Calculated properties

We ran r2SCAN on Sr2PbO4 (Pbam) and found that its decomposition energy per O2 released is 3.01 eV per molecule and its first-step weight loss due to O2 release is 3.6 %.

We ran r2SCAN on CrCs3O4Cl (I4/mcm) (remark: the crystal is unstable) and found that its decomposition energy per O2 released is 4.63 eV per molecule.